First-principles data

| crystal | theory | heat capacity at constant pressure at 300 K by r2SCAN [J/(mol K)] |
|---|---|---|
| spinel MgSc$_2$S$_4$ | r²SCAN, quasi-harmonic to first order, at constant pressure, with the electrons' part, if any | 156.8 |